Formula & Symmetry & Method & Result \\
\hline
Bi₄TaO₈Cl & P4/mmm, #123 & DFT (r2SCAN) & V_zz(Ta) 7.56 ×10²¹ V/m²; asymmetry parameter of the electric field gradient at Ta 0.00; Ta quadrupolar coupling magnitude 580 MHz; highest ν_NQR(Ta) 124 MHz; V_zz(Cl) 0.80 ×10²¹ V/m²; asymmetry parameter of the electric field gradient at Cl 0.00 \\
MgPtGa & P63/mmc & DFT (r2SCAN) & V_zz(Mg) -0.05 ×10²¹ V/m²; asymmetry parameter of the electric field gradient at Mg 0.00; V_zz(Ga) 11.4 ×10²¹ V/m²; asymmetry parameter of the electric field gradient at Ga 0.00 \\